Compound; Symmetry; Method; Result
Ga2SiSe; #122; r²SCANh; "volume of the conventional unit cell 368.3 Å³; number of formula units Z 4"
LuMoO3; #71; DFT (r2SCAN); volume of the conventional unit cell (Z = 4) 254.4 Å³
SnTe; #62; r²SCAN+rVV10; "unit-cell volume 259.0 Å³; number of formula units Z 4; volume per atom 32.37 Å³"
C15 NbCr2; -; revPBE; "cell volume 339.4 Å³; number of atoms in the cell 24; volume per atom 14.14 Å³"
ScNbO4; #63; DFT (r2SCAN); volume of the unit cell (24 atoms) 341.6 Å³
ThCu2Pb2; P4/nmm; PET-MAD-S 1.6 (machine-learned potential); "volume of the unit cell (Z = 2) 223.3 Å³; volume per atom 22.33 Å³"
CdSc2O4; #227; DFT (r2SCAN); "unit cell volume 728.6 Å³; number of formula units Z 8"
zinc blende InAs; -; DFT (PBE); unit cell volume (8 atoms) 237.0 Å³
AgHg2AlSe4; I-42m; HSE06+D3; cell volume V (Z = 2) 413.4 Å³
KScO2; #166; DFT (PBE); "conventional cell volume (hexagonal axes) 167.9 Å³; number of formula units Z 3; volume per atom 13.99 Å³"
Sm2MoMn3Ge4; #6; DFT (r2SCAN); volume of the conventional unit cell (10 atoms) 192.6 Å³
SrAuLiSi2; #119; DFT (r2SCAN); "cell volume (10 atoms) 194.3 Å³; volume per atom 19.43 Å³"
willemite-II Si3N4; I-43d; r²SCAN+D4; "cell volume (28 atoms) 265.7 Å³; volume per atom 9.488 Å³"
NbRuCo; #194; DFT (r2SCAN); "cell volume 81.77 Å³; number of formula units Z 2"
Cd2Hg2Se2STe; #6; DFT (r2SCAN); "conventional cell volume 237.8 Å³; number of formula units Z 1; volume per atom 29.72 Å³"
NaBeSb; #198; DFT (r2SCAN); cell volume V (Z = 4) 287.2 Å³
1T-SiTe2; #164; rVV10; "unit cell volume 86.14 Å³; number of atoms in the cell 3"
CsNa5As2; Immm; MACE-MPA-0 (machine-learned potential); conventional cell volume (16 atoms) 538.6 Å³
BaAgAu2Ga; #119; hybrid DFT (HSE06); "unit-cell volume 242.6 Å³; number of formula units Z 2; volume per atom 24.26 Å³"
TaMoN; R3m; DFT (PBEsol); "unit cell volume (hexagonal axes) 112.2 Å³; number of formula units Z 3; volume per atom 12.46 Å³"
Hf3TaC4; P4/mmm; DFT (r2SCAN); "cell volume 96.73 Å³; number of formula units Z 1"
cubic BaZrO3; -; r²SCANh; "unit cell volume (5 atoms) 73.90 Å³; volume per atom 14.78 Å³"
Ba3Be3AsP2H3; R3; PET-OMAD-S (machine-learned potential); "cell volume V (hexagonal axes) 617.4 Å³; number of formula units Z 3; volume per atom 17.15 Å³"
MgZn2SSe2; #44; B3PW91; "unit cell volume 276.9 Å³; number of formula units Z 2"
CsGaS2-mC16; -; DFT (r2SCAN); volume of the conventional unit cell (Z = 4) 505.8 Å³
Hf2MoIr; P4/mmm; DFT (r2SCAN); volume of the conventional unit cell (4 atoms) 70.12 Å³
BaCaIrAgN; #74; MACE-MPA-0 (machine-learned potential); "unit cell volume 465.3 Å³; number of formula units Z 4; volume per atom 23.27 Å³"
Ca2MgTl3; P-3m1; DFT (PBEsol); "conventional cell volume 157.8 Å³; number of atoms in the cell 6"
ordered K0.5Na0.5Cl; #164; DFT (LDA); "volume of the unit cell (4 atoms) 95.84 Å³; volume per atom 23.96 Å³"
ordered Si0.5Ge0.5O2; #65; PET-OMAD-S (machine-learned potential); "volume of the unit cell 103.4 Å³; number of atoms in the cell 12"
HgF2; #136; DFT (r2SCAN); "unit cell volume 100.1 Å³; number of formula units Z 2"
vaterite-type YBO3; #15; DFT (r2SCAN); "unit-cell volume (Z = 12) 654.0 Å³; volume per atom 10.90 Å³"